Computed values

We ran r2SCAN+rVV10 on triclinic C₁₈H₁₄F₄N₂O₂ (No. 2) and found that its C44 is 17.7 GPa, its C55 is 12.3 GPa, its C66 is 16.9 GPa, its C14 is -4.8 GPa, its C15 is -0.5 GPa and its C16 is 7.9 GPa.

When rhombohedral Co₃RhSn₃Ge₃Te₆ (No. 148) (temperature: 300, bands: hse06, carriers: electrons, doping: 19) is calculated with AMSET without the carriers' screening of phonons (r2SCAN's bands fitted to HSE06's, with spin-orbit coupling), the S (AMSET, ne = 10¹⁹ cm⁻³, T = 300 K) is -456 uV/K, the AMSET-calculated power factor (PF) at 300 K, maximised over electron concentration is 44.4 μW/(cm K²), the peak n-type thermoelectric power factor S²σ at 300 K along the most favorable axis, from AMSET is 50.2 μW/(cm K²), the n-type power factor anisotropy at 300 K (AMSET, best-axis peak over worst-axis value at the same doping) is 1.2 and the zT_max (n-type, 300 K, assumed κ_lat) is 0.93.

We ran r2SCAN+rVV10 on a film of TaNi₂(001) on CuS₂(100) and found that its work of separation is 3.48 J m-2, its shortest interfacial contact distance is 2.15 Å and its junction contact potential is -0.11 eV.

When triclinic AgCuF₅ (No. 2) is calculated with DFT (r2SCAN), the atomic volume is 13.2 Å3/atom.

We ran r2SCAN+rVV10 on orthorhombic Rb₂CoFeS₄ (No. 70) (300 K) (remark: These force constants put the top of the spectrum at 394 cm⁻¹, where frozen waves give 440, so the fit is doubtful) and found that its phonon frequency below which 50% of the heat is carried for a grain size of 100 nm is 52 1/cm and its phonon frequency below which 90% of the heat is carried for a grain size of 100 nm is 185 1/cm.

We ran DD-RSH-CAM on zinc blende cadmium selenide (+0.75% uniaxial deformation along [111]) and found that its calculated band gap is 1.55 eV. When unstrained CdSe (sphalerite, F-43m) is measured, the band gap is 1.7 eV (300 K, direct).

We ran DFT (r2SCAN) on monoclinic Ti₂Ta₈Ru (No. 12) and found that its Bader partial charge averaged over Ti sites is 1.00 e, its Bader partial charge averaged over Ta sites is -0.04 e and its Bader partial charge averaged over Ru sites is -1.70 e.

When a film of MgNb₂O₆(010) on trigonal SiO₂(011̄1) is calculated with r2SCAN+rVV10, the work of separation is 1.27 J m-2, the shortest interfacial contact distance is 1.63 Å and the interface dipole potential step ΔV is -0.463 eV.

When a (100)-oriented orthorhombic ordered Mg₀.₇₅Zn₀.₂₅O surface (No. 44) (5.2 Å thin film) is calculated with HISS, the calculated band gap is 4.56 eV.

We ran DFT-PBEsol on monoclinic FrAgCu₂S₂ (No. 15) (P1̄ configuration) and found that its formation energy per atom is -0.46 eV/atom.

When a film of Ni₂Si(100) on CaF₂(111) is calculated with r2SCAN+rVV10 (remark: this method failed a lab check: work of separation), the work of separation is 1.06 J m-2.

When orthorhombic BaMn₂PN (No. 63) is calculated with DFT (r2SCAN), the me* is 0.87 m0.

When tetragonal Ba₂YPuO₆ (No. 87) is calculated with r2SCAN+U, the Pu-projected spin moment magnitude from a calculation with spin-orbit coupling is 2.59 μB.

We ran DFT (r2SCAN) on the Mössbauer hyperfine parameters of 119Sn in trigonal CaSnGe (No. 156) and found that its δIS (Sn, rel. to CaSnO₃ or SnO₂) is 2.06 mm/s, its quadrupole splitting ΔEQ of Sn is 0.80 mm/s, its EFG tensor eigenvalue Vzz for Sn is -9.69 ×10²¹ V/m² and its Sn quadrupolar asymmetry parameter ηQ is 0.00.

When orthorhombic MgIn₂ (No. 63) is calculated with DFT (r2SCAN), the In 5s orbital occupancy per atom is 1.4, the indium 5s band centre (filled states only, Fermi level at zero) is -4.97 eV, the In 5p orbital occupancy per atom is 2.2 and the indium 5p band centre (filled states only, Fermi level at zero) is -3.28 eV.

When monoclinic NiTeO₄ (No. 14) is calculated with DFT (r2SCAN), the atomic volume is 10.9 Å3/atom.

When BaNb8O14 (Pbam) is calculated with r2SCAN shifted to the HSE06 gap, the calculated E_onset − Eg is 0.04 eV, the lowest photon energy with direct absorption coefficient α_dir ≥ 10 μm⁻¹ is 1.67 eV, the direct absorption coefficient at 589 nm is 29 per μm and the photovoltaic efficiency limit of a 0.5 μm film from direct optical transitions is 26.6 %.

We ran DFT (r2SCAN) on a (101̄)-oriented monoclinic UCr₅P₃ surface (No. 11) (terminated by U over 2 Cr) and found that its E_surf is 1.77 J m-2.

When tetragonal WRu₈ (No. 139) is calculated with DFT-PBEsol, the N(E) within ~0.2 eV of EF is 1.100 states/eV per atom, the VRH shear modulus G is 183.1 GPa, the Young's modulus (Voigt–Reuss–Hill average) is 465.6 GPa, the elastic tensor component C11 is 625.6 GPa, the elastic tensor component C12 is 132.9 GPa and the elastic tensor component C13 is 259.1 GPa.

We ran r2SCAN+rVV10 on BiFeInTe4 (Pc) and found that its magnetic moment is 0.00 μB per atom.

We ran GW (G0W0@r2SCAN) on orthorhombic CS₂ (carbon disulfide) (No. 64) (at 4 GPa) and found that its calculated direct band gap is 4.276 eV.

When a film of InP(100) on Cu₂ZnSnSe₄(001), coincidence cell 2 is calculated with r2SCAN+rVV10, the work of separation is 1.89 J m-2 and the shortest interfacial contact distance is 2.22 Å.

When hexagonal ThGa₂ (No. 191) is calculated with DFT (r2SCAN), the Bader partial charge averaged over Th sites is 1.57 e and the Bader partial charge averaged over Ga sites is -0.79 e.

We ran DFT (r2SCAN) on the (111) surface of Ca6InO8 (Fm-3m) (ending in 3 O over Ca3In) and found that its work function is 6.62 eV.

We ran PET-MAD-S 1.6 (machine-learned potential) on orthorhombic ScTi₂N (No. 65) and found that its atomic volume is 15.0 Å3/atom.

When tetragonal YNi₄As₂ (No. 136) is calculated with DFT (r2SCAN), the EFG tensor eigenvalue Vzz for Y is -2.74 ×10²¹ V/m², the Y quadrupolar asymmetry parameter ηQ is 0.27, the EFG tensor eigenvalue Vzz for Ni is -1.62 ×10²¹ V/m², the Ni quadrupolar asymmetry parameter ηQ is 0.01, the magnitude of the Ni quadrupole coupling constant is 6.36 MHz and the highest-frequency Ni NQR line is 3.18 MHz.

We ran DFT (r2SCAN) on tetragonal La₂MoO₆ (No. 142) (300 K) and found that its phonon thermal conductivity is 3.1 W/m·K, its lattice thermal conductivity without isotope scattering is 3.1 W/m·K, its κL at 100 nm grain size is 2.6 W/m·K, its lattice thermal diffusivity αL is 1.4 mm²/s, its isochoric heat capacity per unit volume is 2.18 MJ/(m³ K) and its heat-capacity-weighted anharmonic phonon linewidth as a percentage of frequency is 3.1.

We ran r2SCAN+rVV10 on monoclinic Cs₃ScNp₂Te₆ (No. 12) and found that its formation energy per atom is -1.45 eV/atom.

When tetragonal CaCu₂Se₄ (No. 88) (at 1 GPa) is calculated with DFT (r2SCAN), the atomic volume is 22.2 Å3/atom.

We ran hybrid DFT (HSE06) on zinc-blende BeS (F-43m) (+2% biaxial strain in the (110) plane, other dimensions held) and found that its frequency of the lowest Γ-point optical mode (negative values denote imaginary frequencies) is 535.1 1/cm.

When PtNi (R-3m) is calculated with DFT-PBEsol, the atomic volume is 13.0 Å3/atom.

When trigonal WMo₃Te₄Se₄ (No. 156) is calculated with r2SCAN and r2SCAN+rVV10, the high-frequency dielectric constant is 14.3, the ionic dielectric constant is 0.72, the refractive index is 3.79, the Δn is 1.445, the sub-gap reflectivity R is 0.339 and the αe is 53.9 Å³ per formula unit.